Computed values

r²SCAN-L gives MgAl2Si2 in P-3m1 a unit cell volume of 93.94 Å³ and a number of formula units Z of 1.

r2SCAN predicts that SbGaN2 in R-3m has a unit cell volume (hexagonal axes, Z = 3) of 148.3 Å³.

r2SCAN gives SnInO4 in I-4m2 a unit cell volume of 172.8 Å³, a number of atoms in the cell of 12 and a volume per atom of 14.40 Å³.

PBEsol gives cobalt triantimonide skutterudite a unit cell volume (32 atoms) of 725.3 Å³ and a volume per atom of 22.67 Å³.

r2SCAN predicts that WMoCAl in P3m1 has a unit cell volume (4 atoms) of 52.30 Å³ and a volume per atom of 13.07 Å³.

CHGNet 0.3.0 (machine-learned potential) predicts that MnPb4 in Fmmm (remark: not the ground state) has a unit cell volume of 620.8 Å³ and a number of atoms in the cell of 20.

PET-OMat-S (machine-learned potential) predicts that Pt5Cu in C2/m has a unit cell volume of 180.6 Å³, a number of atoms in the cell of 12 and a volume per atom of 15.05 Å³.

r2SCAN predicts that In4Ga4AsP7 in Pm has a unit cell volume (16 atoms) of 371.2 Å³.

BEEF-vdW gives MoRu2Si in P4/mmm a unit cell volume (Z = 1) of 54.99 Å³.

r²SCAN+SOC predicts that Mg3NBi in Pm-3m has a unit cell volume (5 atoms) of 84.83 Å³.

LDA predicts that ordered Cd0.5Zn0.5Te in Cm has a unit cell volume (16 atoms) of 484.6 Å³.

r2SCAN predicts that Y3Pt2Hg3 in P-62m has a unit cell volume (Z = 1) of 183.3 Å³ and a volume per atom of 22.91 Å³.

r2SCAN gives NaNCO in R3m a unit cell volume (hexagonal axes, Z = 3) of 165.5 Å³ and a volume per atom of 13.79 Å³.

PBEsol gives Y3RuSn3Ge2 in P-62m a unit cell volume of 196.0 Å³ and a number of formula units Z of 1.

r2SCAN predicts that MgZnBeO3 in P61 has a unit cell volume of 348.5 Å³ and a number of formula units Z of 6.

HSE06 gives Zr2B in R-3m a unit cell volume (hexagonal axes) of 304.9 Å³ and a number of atoms in the cell of 18.